| Formula | Symmetry | Theory | Result |
|---|---|---|---|
| alpha-Bi₂O₅Se | - | revPBE | theoretical band gap 2.98 eV |
| TaSeS | P3m1 | r2SCAN+rVV10 | volume 20.7 Å³ per atom |